Computed values

We ran r²SCAN on Rh₂Pt (space group P3̄m1) and found that its total DOS at the Fermi energy calculated with SOC is 1.44 per eV per atom and its atomization energy per atom with SOC is 5.23 eV atom⁻¹. When Sr₂AuIn₂ (space group C2/m) is calculated with r²SCAN, the total DOS at the Fermi energy calculated with SOC is 0.61 per eV per atom. When V₆W₅Al (space group Immm) is calculated with r²SCAN, the total DOS at the Fermi energy calculated with SOC is 0.71 per eV per atom and the atomization energy per atom with SOC is 5.89 eV atom⁻¹. We ran r²SCAN on NbWPt₆ (space group P6̄m2) and found that its total DOS at the Fermi energy calculated with SOC is 0.34 per eV per atom and its atomization energy per atom with SOC is 6.05 eV atom⁻¹. When Hf₂NiPt (space group P2₁/m) is calculated with r²SCAN, the total DOS at the Fermi energy calculated with SOC is 0.53 per eV per atom and the atomization energy per atom with SOC is 6.30 eV atom⁻¹. We ran r²SCAN on Y₂MnPt₉ (space group P4/mmm) and found that its total DOS at the Fermi energy calculated with SOC is 0.82 per eV per atom and its atomization energy per atom with SOC is 5.63 eV atom⁻¹. We ran r²SCAN on La2Pd3CuSn4 (space group P-4m2) and found that its total DOS at the Fermi energy calculated with SOC is 0.44 per eV per atom. We ran r²SCAN on BaIr₂ (space group P6/mmm) and found that its total DOS at the Fermi energy calculated with SOC is 1.03 per eV per atom. We ran r²SCAN on Ag₂MgTeSe₄ (space group Imma) and found that its total DOS at the Fermi energy calculated with SOC is 0.16 per eV per atom. When SrNiPu2N4 (space group Cmcm) is calculated with r²SCAN, the total DOS at the Fermi energy calculated with SOC is 0.29 per eV per atom. We ran r²SCAN on YAu₃ (space group Fm3̄m) and found that its total DOS at the Fermi energy calculated with SOC is 0.43 per eV per atom. When Au₂Zn₃Al (space group Cmcm) is calculated with r²SCAN, the total DOS at the Fermi energy calculated with SOC is 0.21 per eV per atom. We ran r²SCAN on Sr2MgPt2 (space group Immm) and found that its total DOS at the Fermi energy calculated with SOC is 0.45 per eV per atom. When FeCo₃Pt₄ (space group Pmma) is calculated with r²SCAN, the total DOS at the Fermi energy calculated with SOC is 0.47 per eV per atom and the atomization energy per atom with SOC is 5.08 eV atom⁻¹. When ordered Ta₀.₅Nb₀.₅V₂ (space group F4̄3m) is calculated with r²SCAN, the total DOS at the Fermi energy calculated with SOC is 1.61 per eV per atom and the atomization energy per atom with SOC is 5.49 eV atom⁻¹. When Au4Zn3Al (space group I4/mmm) is calculated with r²SCAN, the total DOS at the Fermi energy calculated with SOC is 0.22 per eV per atom. We ran r2SCAN+rVV10 on Y₆SiAs₂Te₃ (space group C2/m) and found that its total DOS at the Fermi energy calculated with SOC is 0.33 per eV per atom. When BaAgTe₂Se₄ (space group I4̄2m) is calculated with r2SCAN+rVV10, the total DOS at the Fermi energy calculated with SOC is 0.38 per eV per atom. When Bi₂ZnFeO₆ (space group P4mm) is calculated with r2SCAN+U, the total DOS at the Fermi energy calculated with SOC is 0.08 per eV per atom. When Y₅Au₂Sn (space group I4/mcm) is calculated with r²SCAN, the total DOS at the Fermi energy calculated with SOC is 0.96 per eV per atom. We ran r2SCAN+rVV10 on LaRhSb (space group P6₃/mmc) and found that its total DOS at the Fermi energy calculated with SOC is 1.12 per eV per atom. We ran r²SCAN on Ba₂Rh₄InSb₃ (space group P4̄m2) and found that its total DOS at the Fermi energy calculated with SOC is 0.66 per eV per atom. When Mg₆NiBi₂ (space group P6̄2m) is calculated with r²SCAN, the total DOS at the Fermi energy calculated with SOC is 0.15 per eV per atom. We ran r²SCAN on Zr₃Pt₅ (space group P4/mmm) and found that its total DOS at the Fermi energy calculated with SOC is 0.40 per eV per atom and its atomization energy per atom with SOC is 6.41 eV atom⁻¹. We ran r²SCAN on Li₃Pb (space group Fm3̄m) and found that its total DOS at the Fermi energy calculated with SOC is 0.28 per eV per atom. We ran r²SCAN on Sr₂CaPdPt₆B₂ (space group R3̄m) and found that its total DOS at the Fermi energy calculated with SOC is 0.20 per eV per atom. We ran r2SCAN+rVV10 on CuTiSn₂S₅ (space group Cmc2₁) and found that its total DOS at the Fermi energy calculated with SOC is 0.15 per eV per atom. When Ba3Au4Bi4 (space group Immm) is calculated with r2SCAN+rVV10, the total DOS at the Fermi energy calculated with SOC is 0.28 per eV per atom. We ran r2SCAN+rVV10 on SrCa₂LaTe₄ (space group P2/m) and found that its total DOS at the Fermi energy calculated with SOC is 0.30 per eV per atom. When SrAu₄Te (space group F4̄3m) is calculated with r²SCAN, the total DOS at the Fermi energy calculated with SOC is 0.00 per eV per atom. When ordered V₂Sn₀.₅Ge₀.₅N (space group P6̄m2) is calculated with r²SCAN, the total DOS at the Fermi energy calculated with SOC is 0.65 per eV per atom. We ran r²SCAN on WMo₂Al (space group Ama2) and found that its total DOS at the Fermi energy calculated with SOC is 0.44 per eV per atom.